Simulation summary

SnGeO$_{4}$ (Cmmm) by DFT (PBEsol) => unit cell volume 129.5 Å³, number of formula units Z 2
ScMn$_{4}$Al$_{8}$ (I4/mmm) by DFT (PBE) => unit-cell volume 380.6 Å³, number of formula units Z 2